When calcium yttrium oxide (CaY$_{2}$O$_{4}$) (space group Fd-3m) is calculated with GW (G0W0 from r2SCAN), the calculated band gap is 6.47 eV.